First-principles data

Cu3Au-type Au<sub>3</sub>Pd was studied in B3LYP, where its unit cell volume equals 72.20 Å³ and its number of atoms in the cell equals 4.
MgN<sub>6</sub>Zr<sub>4</sub> (C2/m, no. 12) was studied in GGA-PBEsol, where its unit cell volume equals 278.1 Å³ and its number of formula units Z equals 2.
AgCo<sub>2</sub>Sn<sub>4</sub> (C2/m, no. 12) was studied in MACE-MPA-0 (machine-learned potential), where its volume of the unit cell equals 280.5 Å³ and its number of formula units Z equals 2.
PbSn (F222) was studied in PET-OMat-S (machine-learned potential), where its volume of the conventional unit cell equals 1233 Å³ and its number of formula units Z equals 20.
Within GGA-PBE, Au<sub>4</sub>Cu (C2/m, no. 12) is found to have a unit cell volume of 168.4 Å³ and a number of atoms in the cell of 10.
Within PET-OMAD-S (machine-learned potential), B2 AlRu (Pm-3m, no. 221) is found to have a unit cell volume of 26.31 Å³ and a number of atoms in the cell of 2.
TiPtCu4 (F-43m) was studied in PET-MAD-S 1.6 (machine-learned potential), where its unit cell volume (Z = 4) equals 304.3 Å³ and its volume per atom equals 12.68 Å³.
Within r²SCAN, Ni4ZnGa (Amm2) is found to have a conventional cell volume of 135.1 Å³ and a number of formula units Z of 2.
NiSi<sub>3</sub>Y (Cmmm, no. 65) was studied in GGA-PBEsol, where its conventional cell volume (20 atoms) equals 319.1 Å³.
OsTeTi (F-43m, no. 216) was studied in N12, where its conventional cell volume equals 222.6 Å³ and its number of formula units Z equals 4.
Within SevenNet-l3i5 (machine-learned potential), In3Te2S (P-3m1) is found to have a cell volume V of 168.2 Å³ and a number of atoms in the cell of 6.
Within optB88-vdW, ordered TaW<sub>0.5</sub>Mo<sub>2.5</sub> (I4/mmm, no. 139) is found to have a volume of the conventional unit cell (16 atoms) of 262.3 Å³.
Within r2SCAN+rVV10, CuInMnSe<sub>3</sub> (P-4, no. 81) is found to have a unit cell volume of 582.5 Å³ and a number of formula units Z of 4.
PbSnTe<sub>2</sub> (R-3m, no. 166) was studied in GGA-PBEsol, where its volume of the unit cell (hexagonal axes) equals 384.9 Å³ and its number of formula units Z equals 3.
GaLu<sub>2</sub>Si<sub>2</sub> (Immm, no. 71) was studied in PET-OMat-S (machine-learned potential), where its conventional cell volume (10 atoms) equals 193.1 Å³ and its volume per atom equals 19.31 Å³.
Within GGA-PBEsol, TiV<sub>2</sub> (Fd-3m, no. 227) is found to have a volume of the unit cell of 348.1 Å³ and a number of formula units Z of 8.
Within r²SCAN, CuIn<sub>5</sub>Pd<sub>4</sub> (P3m1, no. 156) is found to have a unit cell volume (10 atoms) of 187.0 Å³.
Within r²SCAN, AlFeTa (Amm2, no. 38) is found to have a volume of the conventional unit cell (Z = 8) of 342.5 Å³ and a volume per atom of 14.27 Å³.
hexagonal La<sub>2</sub>O<sub>3</sub> (P-3m1, no. 164) was studied in GGA-PBEsol, where its conventional cell volume equals 79.69 Å³ and its number of formula units Z equals 1.
Within r²SCAN, Al<sub>4</sub>As<sub>5</sub>In<sub>2</sub>Sb (P3m1, no. 156) is found to have a volume of the conventional unit cell (Z = 1) of 308.8 Å³.
Cl<sub>5</sub>InPbRb<sub>2</sub> (Cmc2<sub>1</sub>, no. 36) was studied in r2SCAN+rVV10, where its conventional cell volume equals 1140 Å³ and its number of formula units Z equals 4.
Al<sub>4</sub>NPSb<sub>2</sub> (P-4m2, no. 115) was studied in GGA-PBEsol, where its unit cell volume (8 atoms) equals 165.7 Å³ and its volume per atom equals 20.71 Å³.
Within r2SCAN+U, Ga<sub>2</sub>Mo<sub>3</sub>O<sub>12</sub> (I-42d, no. 122) is found to have a conventional cell volume of 6989 Å³ and a number of formula units Z of 8.
BCTa<sub>4</sub> (I422, no. 97) was studied in r²SCAN, where its unit cell volume (Z = 2) equals 158.7 Å³.